compound  space group  case  theory  remark  result
Cr-Mn-Co compound CrMn5Co6  Immm, No. 71  -  r2SCAN meta-GGA  -  saturation magnetization 1.86 T; spin polarization at the Fermi level 43 %
Tl2HgGeTe4  I-42m, No. 121  conduction electrons  r2SCAN with spin–orbit coupling  The undoped crystal's own electrons and holes change the coefficient by 10 μV/K or more up to 10¹⁸ per cm³ at 300 K, up to 10¹⁹ at 600 K and up to 10²⁰ at 900 K, and the second set's often at heavier doping and lower temperature too. Those values hang on the gap, and on giving electrons and holes the same relaxation time. r2SCAN usually makes a gap too narrow. HSE06 gives these bands a gap of 0.32 eV  maximum power factor divided by relaxation time at room temperature with a Seebeck coefficient magnitude of at least 100 μV/K 5.8 ×10¹⁰ W/(m K² s); maximum power factor divided by relaxation time at 600 K with a Seebeck coefficient magnitude of at least 100 μV/K 22 ×10¹⁰ W/(m K² s)
Hg-1223 (Hg-1223)  -  -  r2SCAN meta-GGA  -  energy separation to the next valence band of the same spin 0.09 eV
calcium platinum phosphide (CaPt3P)  P4/nmm, No. 129  -  r2SCAN meta-GGA  without LO-TO splitting  highest optical phonon frequency at Γ 466 cm⁻¹